Simulation summary

We ran PBEsol on AlIn2N3 [P3m1, #156] and found that its unit cell volume is 82.61 Å³ and its number of formula units Z is 1. When BeNi7Sn8(BO3)16 [R-3] is calculated with r2SCAN+U, the conventional cell volume (hexagonal axes, Z = 3) is 2244 Å³ and the volume per atom is 9.350 Å³. When Al2In4PSb5 [P3m1, #156] is calculated with PBEsol, the cell volume (12 atoms) is 373.6 Å³ and the volume per atom is 31.13 Å³. When Ba2Br2S [R-3m, #166] is calculated with BEEF-vdW, the unit cell volume (hexagonal axes, 15 atoms) is 606.3 Å³.